{"formula": "SnSi3", "sg": "P-6m2", "xc": "PET-MAD-S 1.6 (machine-learned potential)", "volume of the unit cell [Å³]": 188.5, "number of atoms in the cell": 8}
{"formula": "AgLiNa2P2O7", "sg": "C2221", "xc": "r2SCAN+rVV10", "volume of the conventional unit cell [Å³]": 609.4, "number of formula units Z": 4, "volume per atom [Å³]": 11.72}
{"formula": "CaCo2O4", "sg": "I-4", "xc": "DFT-PBE", "unit cell volume (Z = 2) [Å³]": 181.0, "volume per atom [Å³]": 12.93}
{"formula": "Sn3CGe2", "sg": "Cm", "xc": "vdW-DF-cx", "unit cell volume (24 atoms) [Å³]": 596.9}
{"formula": "HgCd3O4", "sg": "Pm-3m", "xc": "PET-OMAD-S (machine-learned potential)", "volume of the conventional unit cell (8 atoms) [Å³]": 106.1}
{"formula": "CaNiCoO9P2", "sg": "Pm", "xc": "r2SCAN+U", "unit cell volume (Z = 4) [Å³]": 656.3}
{"formula": "RuPtNi2", "sg": "I-4m2", "xc": "DFT (r2SCAN)", "volume of the unit cell (Z = 2) [Å³]": 99.59}
{"formula": "Mo2WTa2C5", "sg": "P3m1", "xc": "PET-OMAD-S (machine-learned potential)", "unit-cell volume (Z = 1) [Å³]": 106.4}
{"formula": "K4Cu2Te5", "sg": "Imm2", "xc": "DFT (r2SCAN)", "cell volume V (22 atoms) [Å³]": 718.5}
{"formula": "Be4ReGa", "sg": "F-43m", "xc": "DFT-PBEsol", "unit cell volume [Å³]": 237.6, "number of atoms in the cell": 24, "volume per atom [Å³]": 9.900}
{"formula": "ScSrAs", "sg": "P4/nmm", "xc": "r2SCAN+rVV10", "unit cell volume [Å³]": 175.9, "number of atoms in the cell": 6}
{"formula": "MoPuC2", "sg": "Pnma", "xc": "DFT (r2SCAN)", "unit-cell volume (Z = 4) [Å³]": 208.6, "volume per atom [Å³]": 13.04}
{"formula": "Al3GaO6", "sg": "R32", "xc": "MACE-MPA-0+D3(BJ) (machine-learned potential)", "unit-cell volume (hexagonal axes) [Å³]": 533.4, "number of formula units Z": 6, "volume per atom [Å³]": 8.889}
{"formula": "LiPdCl4", "sg": "P21/c", "xc": "r2SCAN+rVV10", "volume of the unit cell [Å³]": 250.3, "number of formula units Z": 2, "volume per atom [Å³]": 20.86}
{"formula": "NiPtSe4", "sg": "C2/m", "xc": "r2SCAN+D3(BJ)", "conventional cell volume [Å³]": 232.0, "number of atoms in the cell": 12}
{"formula": "Hf2AsTe2", "sg": "R-3m", "xc": "r2SCAN+rVV10", "conventional cell volume (hexagonal axes) [Å³]": 386.7, "number of formula units Z": 3}
{"formula": "Al5Co2Ta", "sg": "P2/m", "xc": "SevenNet-0 (machine-learned potential)", "cell volume V [Å³]": 113.0, "number of formula units Z": 1}
{"formula": "cesium tetrathioantimonate (Cs3SbS4)", "sg": "Cmc21", "xc": "r2SCAN+rVV10", "volume of the unit cell [Å³]": 1164, "number of formula units Z": 4, "volume per atom [Å³]": 36.38}
{"formula": "Nb5Sc4C4N5", "sg": "P63mc", "xc": "DFT (r2SCAN)", "volume of the conventional unit cell [Å³]": 403.2, "number of atoms in the cell": 36}
{"formula": "ZrSi3C2Ge2", "sg": "Pm", "xc": "DFT-PBEsol", "conventional cell volume (8 atoms) [Å³]": 127.7, "volume per atom [Å³]": 15.97}
{"formula": "copper(II) selenide (CuSe)", "sg": "F-43m", "xc": "r2SCAN+rVV10", "volume of the unit cell (8 atoms) [Å³]": 159.0}
{"formula": "LaPtGaSi", "sg": "Cmcm", "xc": "BEEF-vdW", "volume of the unit cell [Å³]": 336.0, "number of atoms in the cell": 16, "volume per atom [Å³]": 21.00}
{"formula": "BST50 (BaSrTi2O6)", "sg": "Imm2", "xc": "rigid-ion Morse (force field)", "remark": "doubtful", "cell volume V [Å³]": 249.2, "number of atoms in the cell": 20}
{"formula": "MnNa2F4", "sg": "Pbam", "xc": "r2SCAN+U", "cell volume (Z = 2) [Å³]": 176.5}